Computed values

Nb3Si2 [P4/mbm, #127] | DFT-r2SCAN | Nb phonon band center 181 cm-1 | Si phonon band center 353 cm-1
Ba3Ag3Zn [Cmcm] | DFT-r2SCAN | ρ(300 K) 140.8 uOhm cm